Compound  Symmetry  Theory  Result
LaNdO₄  Cm  DFT-r2SCAN  cell volume 180.5 Å³; number of formula units Z 2
ZrC  P63/mmc  DFT-PBEsol  cell volume (Z = 2) 60.29 Å³
rock salt LiCl  -  SCAN  cell volume 133.3 Å³; number of formula units Z 4
MgSr₂SbAs  Cmc2₁  r2SCAN+rVV10  cell volume 623.6 Å³; number of atoms in the cell 20
ZrGe₅Ta₂C₂  I4/mmm  PET-MAD-S 1.6 (machine-learned potential)  cell volume 316.4 Å³; number of atoms in the cell 20
Ag₃SO₄F  P4̄3m  TPSS  cell volume (Z = 1) 127.1 Å³
IrCo  P-6m2  DFT-r2SCAN  cell volume (2 atoms) 25.77 Å³; volume per atom 12.89 Å³
beta-AlLi  Fd3̄m  DFT-r2SCAN  cell volume 255.1 Å³; number of formula units Z 8
ZB GaAs  -  r2SCAN+D3(BJ)  cell volume 180.7 Å³; number of formula units Z 4
Fe2F9  R32  r2SCAN+U  cell volume (hexagonal axes) 794.0 Å³; number of atoms in the cell 66
Mo₃W₁₀TaAs  P4mm  DFT-r2SCAN  cell volume 479.1 Å³; number of atoms in the cell 30
Ta₂CS₂  P3̄m1  vdW-DF-cx  cell volume 156.1 Å³; number of formula units Z 2
LuYO₄  C2/m  DFT-r2SCAN  cell volume (24 atoms) 299.9 Å³; volume per atom 12.50 Å³
Pb₆Sb₂O₁₃  Imm2  DFT-r2SCAN  cell volume (Z = 2) 627.1 Å³
AsSbOS₂  P4/nmm  HSE06+D3(BJ)  cell volume (Z = 2) 178.3 Å³; volume per atom 17.83 Å³
TlGdPo₂  R3̄m  r2SCAN+rVV10  cell volume (hexagonal axes) 439.8 Å³; number of atoms in the cell 12
AgCuSb₂Se₄  Pmn2₁  MACE-MPA-0 (machine-learned potential)  cell volume 422.0 Å³; number of atoms in the cell 16; volume per atom 26.38 Å³
TaW₃  P4/mmm  DFT-PBEsol  cell volume (Z = 1) 64.38 Å³; volume per atom 16.10 Å³
Gd₂CS  P6₃/mmc  DFT-PBE  cell volume (8 atoms) 159.9 Å³
LiRbB₂Cl₈  R3̄  DFT-r2SCAN  cell volume (hexagonal axes) 833.4 Å³; number of formula units Z 3
GaInAg₂S₄  I4̄  PET-MAD-S 1.6 (machine-learned potential)  cell volume 368.6 Å³; number of formula units Z 2
GeSiO4  Cmmm  DFT-r2SCAN  cell volume 102.6 Å³; number of formula units Z 2
B2 AlRu  -  DFT-r2SCAN  cell volume 26.59 Å³; number of atoms in the cell 2
FeGe2V2O8  P21/c  PBE+U  cell volume (26 atoms) 313.8 Å³
Ni₅Co₂Cu₅  C2/m  DFT-PBEsol  cell volume 258.3 Å³; number of atoms in the cell 24; volume per atom 10.76 Å³
In₅Ca  Immm  DFT-r2SCAN  cell volume 313.3 Å³; number of atoms in the cell 12
ReAlGe  I4mm  DFT-r2SCAN  cell volume (Z = 2) 85.32 Å³
HgCdTe2  F-43m  rev-vdW-DF2  cell volume 2338 Å³; number of formula units Z 16
Zr₃PbSr₂O₉  Pnma  DFT-r2SCAN  cell volume (60 atoms) 843.6 Å³
WSr₃O₆  R3̄  r2SCANh  cell volume (hexagonal axes, 60 atoms) 954.6 Å³
Al₂Co₅Ti₃  P4/mmm  PET-OMat-S (machine-learned potential)  cell volume (Z = 1) 126.4 Å³; volume per atom 12.64 Å³
InZn₂AgSe₄  Pm  SG4  cell volume 198.3 Å³; number of formula units Z 1